First-principles data

According to r²SCAN+rVV10, monoclinic ordered AuTe0.5S0.5 (Cm) (temp. 300 K) has a κL along a of 1.9 W/mK, a lattice thermal conductivity along the b axis of 9.3 W/mK and a κ_lat (c axis) of 4.9 W/mK.